DFT results

Compound & Symmetry & Theory & Result \\
\hline
Hf$_{3}$CN & R3m, no. 160 & r²SCAN+rVV10 & volumetric mass density 13.08 g/cc; formation energy ΔE$_{cp}$ relative to the most competing phases 19 meV per atom; crystal binding energy relative to isolated atoms 7.82 eV per atom; D(E$_{F}$) 0.61 per eV per atom \\
LiAl$_{2}$Ti$_{2}$NbO$_{10}$ & Amm2, no. 38 & DFT (r2SCAN) & volumetric mass density 3.86 g/cc; formation energy ΔE$_{cp}$ relative to the most competing phases 51 meV per atom; crystal binding energy relative to isolated atoms 6.42 eV per atom \\
ZrNbNi3Si & R3m & DFT (r2SCAN) & volumetric mass density 7.98 g/cc; formation energy ΔE$_{cp}$ relative to the most competing phases 84 meV per atom; crystal binding energy relative to isolated atoms 5.66 eV per atom; D(E$_{F}$) 0.86 per eV per atom \\
yttrium scandium nickel telluride Y$_{3}$Sc$_{3}$NiTe$_{2}$ & P$\bar{6}$2m, no. 189 & DFT (r2SCAN) & volumetric mass density 5.44 g/cc \\